First-principles data

Task: estimate the DFT-r2SCAN result for Ni7AlAs2 (I4/mmm).
Answer: formation energy -0.31 eV per atom

Task: estimate the r²SCAN+rVV10 result for PdN2O2 (R-3m, rhombohedral).
Answer: formation energy -0.27 eV per atom

Task: estimate the r²SCAN+SOC result for BaLi2AlS4 (I222, orthorhombic).
Answer: formation energy -1.52 eV per atom

Task: estimate the r²SCAN+rVV10 result for KBrF (I4/mmm).
Answer: formation energy -1.99 eV per atom

Q: What does DFT-HSE06 give for NiIr2Cu3 (Pmmm, orthorhombic)?
A: The formation energy is 0.17 eV per atom.

Q: What does DFT-r2SCAN give for Li6NBr2Cl (I4/m, tetragonal)?
A: The formation energy is -1.28 eV per atom.

Q: What does r²SCAN+rVV10 give for Al4Si2C5 (R-3m, rhombohedral)?
A: The formation energy is -0.19 eV per atom.

Task: estimate the PET-OMATPES (a learned potential that was trained on r²SCAN), at its own relaxed structure and not DFT's result for rock-salt SnTe (Fm-3m).
Answer: formation energy -0.27 eV per atom
In the lab, SnTe (Fm-3m) shows a formation enthalpy of -60.67 kJ/mol, or -0.3144 eV/atom.

Q: What does DFT-r2SCAN give for Ta7B4C4 (Immm, orthorhombic)?
A: The formation energy is -0.77 eV per atom.

Q: What does rev-vdW-DF2 give for MgCd2Te3 (Cc, monoclinic)?
A: The formation energy is -0.55 eV per atom.

Task: estimate the r²SCAN+rVV10 result for Rb7H5Se (Cmcm, orthorhombic).
Answer: formation energy -0.48 eV per atom

Q: What does DFT-r2SCAN give for MgPt2In2 (Pmmn, orthorhombic)?
A: The formation energy is -0.68 eV per atom.